PBE+U gives TlFeF4 (space group C2/c) a conventional cell volume (Z = 4) of 388.8 Å³.